Compound  Symmetry  Theory  Remark  Result
NbAu4  I4/m  hybrid DFT (HSE06)  -  cell volume 173.0 Å³; number of formula units Z 2
AlS  P63/mmc  DFT (LDA)  -  cell volume 166.5 Å³; number of atoms in the cell 8; volume per atom 20.81 Å³
HfZr2Pt3Al3  Amm2  PET-MAD-S 1.6 (machine-learned potential)  doubtful: it relaxed to a cell whose proportions differ from the given one's by over 8%  cell volume 318.3 Å³; number of formula units Z 2
MgBe2HgTe4  P-42m  hybrid DFT (HSE06)  -  cell volume 223.4 Å³; number of formula units Z 1
ZrVSb  I4/mmm  SOGGA11  -  cell volume (Z = 4) 244.0 Å³; volume per atom 20.34 Å³
BeCdGe2As4  I-42m  DFT-PBEsol  -  cell volume (Z = 2) 353.2 Å³; volume per atom 22.08 Å³
SnNb3S6  P6_322  r2SCAN+rVV10  -  cell volume (Z = 2) 419.0 Å³
AgTaF6  P42/mcm  DFT-PBE  -  cell volume 256.0 Å³; number of atoms in the cell 16